DFT results

Within r2SCAN meta-GGA, Cu₆TaVTe₈ (copper tantalum vanadium telluride) in No. 115 is found to have a volume of the unit cell (16 atoms) of 418.1 Å³. Al₃Cu₃Se₈Si in No. 81 was studied in PET-MAD-S 1.6 (machine-learned potential), where its unit cell volume (Z = 1) equals 335.4 Å³ and its volume per atom equals 22.36 Å³. intermetallic GdCu₃Al₂ in No. 65 was studied in r2SCAN meta-GGA, where its unit cell volume (12 atoms) equals 190.1 Å³. intermetallic La₃CoAg in No. 12 was studied in r2SCAN meta-GGA, where its cell volume V (20 atoms) equals 562.2 Å³. Within DFT (PBE), PPbSY in No. 123 is found to have a conventional cell volume of 98.36 Å³, a number of atoms in the cell of 4 and a volume per atom of 24.59 Å³. Within r2SCAN meta-GGA, CuK₂O₆Se₂ in No. 12 is found to have a unit cell volume of 333.3 Å³ and a number of atoms in the cell of 22. CGe₂Sn₂ in No. 8 was studied in DFT (PBE), where its unit cell volume (Z = 4) equals 452.1 Å³ and its volume per atom equals 22.61 Å³. Within DFT (PBEsol), Sr₃La₄O₉ (strontium lanthanum oxide) in No. 146 is found to have a unit cell volume (hexagonal axes) of 872.8 Å³, a number of atoms in the cell of 48 and a volume per atom of 18.18 Å³.